First-principles data

With r2SCAN, we obtain for VFeCu (No. 63) a states at the Fermi level of 0.58 per eV per atom. Calculations on TiTaNbMo (No. 44) with r2SCAN yield a states at the Fermi level of 1.03 per eV per atom. With r2SCAN, we obtain for Ti6AuZn (No. 200) a states at the Fermi level of 1.07 per eV per atom. With r2SCAN, we obtain for Ag2SbS3 (No. 71) a states at the Fermi level of 0.38 per eV per atom. With r2SCAN, we obtain for antiperovskite Sc3InB (Pm-3m) a states at the Fermi level of 0.83 per eV per atom. Calculations on Mg2Co3Zn (No. 166) with r2SCAN yield a states at the Fermi level of 0.53 per eV per atom. With r2SCAN, we obtain for Y6AlS4 (No. 63) a states at the Fermi level of 0.49 per eV per atom. Calculations on Au8ZnGe2 (No. 12) with r2SCAN yield a states at the Fermi level of 0.28 per eV per atom. Calculations on Rh2IrAl (No. 139) with r2SCAN yield a states at the Fermi level of 0.46 per eV per atom. With r2SCAN, we obtain for MgTi2CrIr2Al2 (No. 115) a states at the Fermi level of 0.19 per eV per atom. With r2SCAN, we obtain for NiAuSi2 (No. 164) a states at the Fermi level of 0.36 per eV per atom. Calculations on HfTa5B4 (No. 83) with r2SCAN yield a states at the Fermi level of 0.33 per eV per atom.